Computed values

Crystal & Symmetry & Theory & Result \\
\hline
Rb2PbTeS & P21/m & r2SCAN+rVV10 & nearest neighbours (Pb–S) 2.55 Å; nearest neighbours (Pb–Te) 3.10 Å; nearest neighbours (Rb–S) 3.21 Å \\
tetragonal CaMg8Zn4 & I4/mmm, #139 & DFT-r2SCAN & nearest neighbours (Zn–Zn) 2.75 Å; nearest neighbours (Mg–Zn) 2.83 Å; nearest neighbours (Ca–Mg) 3.39 Å \\
tetragonal Bi2PuO4Cl & P4/mmm, #123 & DFT-r2SCAN & nearest neighbours (Bi–O) 2.25 Å; nearest neighbours (Pu–O) 2.43 Å; nearest neighbours (Bi–Cl) 3.38 Å \\
tetragonal SrZn2GaSn & I4mm, #107 & DFT-r2SCAN & nearest neighbours (Zn–Ga) 2.58 Å; nearest neighbours (Ga–Sn) 2.72 Å; nearest neighbours (Sr–Ga) 3.39 Å \\
tetragonal Cs4NaCuO2Se & P4/mmm, #123 & r2SCAN+rVV10 & nearest neighbours (Cu–O) 1.79 Å; nearest neighbours (Na–O) 2.19 Å; nearest neighbours (Cs–O) 3.01 Å; nearest neighbours (Cs–Se) 3.63 Å \\
orthorhombic Ba3Ga2Si2 & Immm, #71 & DFT-r2SCAN & nearest neighbours (Ga–Ga) 2.49 Å; nearest neighbours (Ga–Si) 2.53 Å; nearest neighbours (Ba–Si) 3.47 Å; nearest neighbours (Ba–Ga) 3.48 Å \\
orthorhombic LaAsS3 & Pna2_1, #33 & DFT-r2SCAN & nearest neighbours (As–S) 2.27 Å; nearest neighbours (La–S) 2.86 Å \\
monoclinic MnW2Se2S4 & Pc, #7 & r2SCAN+rVV10 & nearest neighbours (Mn–Se) 2.41 Å; nearest neighbours (W–S) 2.42 Å \\
trigonal NiAuSb2 & P-3m1, #164 & DFT-r2SCAN & nearest neighbours (Ni–Sb) 2.65 Å; nearest neighbours (Ni–Au) 2.70 Å \\
tetragonal Hf3Pt12Au & P4/mmm, #123 & DFT-r2SCAN & nearest neighbours (Hf–Pt) 2.75 Å; nearest neighbours (Pt–Pt) 2.81 Å; nearest neighbours (Pt–Au) 2.83 Å \\
rhombohedral Ca2LaNi3Pt6 & R-3m, #166 & DFT-r2SCAN & nearest neighbours (Ni–Pt) 2.56 Å; nearest neighbours (Ca–Pt) 3.08 Å; nearest neighbours (La–Ni) 3.11 Å \\
orthorhombic ZnPd2PtO6 & Cmmm, #65 & DFT-r2SCAN & nearest neighbours (Pt–O) 1.94 Å; nearest neighbours (Pd–O) 2.01 Å; nearest neighbours (Zn–O) 2.15 Å \\
KLiCu2Te2 & C2/m & DFT-r2SCAN & nearest neighbours (Cu–Cu) 2.52 Å; nearest neighbours (Li–Cu) 2.57 Å; nearest neighbours (Cu–Te) 2.59 Å; nearest neighbours (K–Te) 3.53 Å \\
KAuAmSe3 & Cmcm & r2SCAN+rVV10 & nearest neighbours (Au–Se) 2.53 Å; nearest neighbours (Am–Se) 2.86 Å; nearest neighbours (K–Se) 3.30 Å \\
tetragonal La4GeSb2 & I-42d, #122 & r2SCAN+rVV10 & nearest neighbours (La–Ge) 3.05 Å; nearest neighbours (La–Sb) 3.21 Å \\
tetragonal Sc2PdPt3Si4 & P-4m2, #115 & DFT-r2SCAN & nearest neighbours (Pt–Si) 2.33 Å; nearest neighbours (Pd–Si) 2.44 Å; nearest neighbours (Sc–Si) 3.03 Å \\